Simulation summary

When Sc6InSi2 (scandium indium silicide) (Immm, No. 71) is calculated with r²SCAN, the energy above the hull (EAH) is 40 meV atom⁻¹, the cohesion energy is 4.60 eV per atom, the density of states at the Fermi level is 0.68 per eV per atom, the band-structure Sommerfeld coefficient γ_band is 14.49 mJ/(mol K²) and the density ρ is 3.81 g/cm3.
When CuZnP (copper zinc phosphide) (R3m, No. 160) is calculated with r²SCAN, the energy above the hull (EAH) is 44 meV atom⁻¹, the cohesion energy is 3.08 eV per atom, the density of states at the Fermi level is 0.07 per eV per atom, the band-structure Sommerfeld coefficient γ_band is 0.54 mJ/(mol K²) and the density ρ is 5.51 g/cm3.
We ran r²SCAN on intermetallic LiAu3Sn4 (P6_3mc, No. 186) and found that its energy above the hull (EAH) is 0.0 meV atom⁻¹, its cohesion energy is 3.36 eV per atom, its density of states at the Fermi level is 0.27 per eV per atom, its band-structure Sommerfeld coefficient γ_band is 5.20 mJ/(mol K²), its density ρ is 9.71 g/cm3 and its ΔHf (incl. SOC) is -0.267 eV per atom.
When intermetallic SrCoZn (Imma, No. 74) is calculated with r²SCAN, the energy above the hull (EAH) is 298 meV atom⁻¹, the cohesion energy is 2.50 eV per atom, the density of states at the Fermi level is 0.38 per eV per atom, the band-structure Sommerfeld coefficient γ_band is 2.67 mJ/(mol K²) and the density ρ is 5.89 g/cm3.
We ran r²SCAN on intermetallic Zr3TiBi2 (Immm, No. 71) and found that its energy above the hull (EAH) is 0.0 meV atom⁻¹, its cohesion energy is 4.79 eV per atom, its density of states at the Fermi level is 0.40 per eV per atom, its band-structure Sommerfeld coefficient γ_band is 5.64 mJ/(mol K²), its density ρ is 8.92 g/cm3 and its ΔHf (incl. SOC) is -0.371 eV per atom.
We ran r²SCAN on intermetallic Mg5NiAu6 (Immm, No. 71) and found that its energy above the hull (EAH) is 39 meV atom⁻¹, its cohesion energy is 3.30 eV per atom, its density of states at the Fermi level is 0.34 per eV per atom, its band-structure Sommerfeld coefficient γ_band is 9.7 mJ/(mol K²), its density ρ is 11.25 g/cm3 and its ΔHf (incl. SOC) is -0.498 eV per atom.
We ran r²SCAN on Ni2FeGa (P4/mmm) and found that its energy above the hull (EAH) is 50 meV atom⁻¹, its cohesion energy is 4.41 eV per atom, its density of states at the Fermi level is 0.39 per eV per atom, its band-structure Sommerfeld coefficient γ_band is 3.68 mJ/(mol K²) and its density ρ is 8.65 g/cm3.
When Zr6IrZn3 (P21/m) is calculated with r²SCAN, the energy above the hull (EAH) is 89 meV atom⁻¹, the cohesion energy is 4.90 eV per atom, the density of states at the Fermi level is 0.73 per eV per atom, the band-structure Sommerfeld coefficient γ_band is 17.2 mJ/(mol K²), the density ρ is 8.11 g/cm3 and the ΔHf (incl. SOC) is -0.333 eV per atom.
We ran r²SCAN on YZrSi2 (yttrium zirconium silicide) (Amm2, No. 38) and found that its energy above the hull (EAH) is 67 meV atom⁻¹, its cohesion energy is 5.66 eV per atom, its density of states at the Fermi level is 0.38 per eV per atom, its band-structure Sommerfeld coefficient γ_band is 3.60 mJ/(mol K²) and its density ρ is 5.02 g/cm3.
When Cu3TiS4 (copper titanium sulfide) (P-43m, No. 215) is calculated with r²SCAN, the energy above the hull (EAH) is 20 meV atom⁻¹, the cohesion energy is 4.27 eV per atom, the density of states at the Fermi level is 0.88 per eV per atom, the band-structure Sommerfeld coefficient γ_band is 16.56 mJ/(mol K²) and the density ρ is 3.77 g/cm3.
When intermetallic TiWIr6 (P4/mmm, No. 123) is calculated with r²SCAN, the energy above the hull (EAH) is 0.0 meV atom⁻¹, the cohesion energy is 7.53 eV per atom, the density of states at the Fermi level is 0.28 per eV per atom, the band-structure Sommerfeld coefficient γ_band is 5.28 mJ/(mol K²), the density ρ is 20 g/cm3 and the ΔHf (incl. SOC) is -0.597 eV per atom.
When Fr2NaI (francium sodium iodide) (P4/mmm, No. 123) is calculated with r2SCAN+rVV10, the energy above the hull (EAH) is 59 meV atom⁻¹, the density of states at the Fermi level is 0.33 per eV per atom, the band-structure Sommerfeld coefficient γ_band is 3.12 mJ/(mol K²), the density ρ is 4.15 g/cm3 and the ΔHf (incl. SOC) is -0.810 eV per atom.
We ran r²SCAN on intermetallic Hf5TiIn4 (P4/mmm, No. 123) and found that its energy above the hull (EAH) is 33 meV atom⁻¹, its cohesion energy is 4.82 eV per atom, its density of states at the Fermi level is 0.77 per eV per atom, its band-structure Sommerfeld coefficient γ_band is 18.0 mJ/(mol K²), its density ρ is 11 g/cm3 and its ΔHf (incl. SOC) is -0.210 eV per atom.
When intermetallic V5WRu4 (P4/mmm, No. 123) is calculated with r²SCAN, the energy above the hull (EAH) is 26 meV atom⁻¹, the cohesion energy is 5.94 eV per atom, the density of states at the Fermi level is 0.87 per eV per atom, the band-structure Sommerfeld coefficient γ_band is 20.6 mJ/(mol K²), the density ρ is 10.28 g/cm3 and the ΔHf (incl. SOC) is -0.282 eV per atom.
We ran r²SCAN on intermetallic MgZnAl (Imma, No. 74) and found that its energy above the hull (EAH) is 31 meV atom⁻¹, its cohesion energy is 2.32 eV per atom, its density of states at the Fermi level is 0.36 per eV per atom, its band-structure Sommerfeld coefficient γ_band is 2.55 mJ/(mol K²) and its density ρ is 3.74 g/cm3.
When La4As3P (Cmmm, No. 65) is calculated with r2SCAN+rVV10, the energy above the hull (EAH) is 3 meV atom⁻¹, the cohesion energy is 5.53 eV per atom, the density of states at the Fermi level is 0.02 per eV per atom, the band-structure Sommerfeld coefficient γ_band is 0.40 mJ/(mol K²) and the density ρ is 5.81 g/cm3.